Calculated properties

When a sulfur antisite on the indium site in corundum-type In2S3 is calculated with HSE (remark: further charges may be stable), the (-/+) level relative to the valence band maximum is 1.31 eV and the (-/+) level's depth below the conduction band minimum is 0.08 eV.

When germanium-site arsenic complexed with germanium-site arsenic in tetragonal GeO2 is calculated with HSE, the (0/2+) level relative to the valence band maximum is 3.12 eV and the (0/2+) level's depth below the conduction band minimum is 0.62 eV.

We ran HSE on strontium-site lithium in Sr2Bi2O2Se3 (space group C2/m) and found that its (-/0) level relative to the valence band maximum is 0.00 eV and its (-/0) level's depth below the conduction band minimum is 1.69 eV.

We ran r2SCAN with HSE06 band edges on interstitial hydrogen in In3GaO6 (space group Ia-3) and found that its (0/+) level relative to the valence band maximum is 2.72 eV and its (0/+) level's depth below the conduction band minimum is 0.02 eV.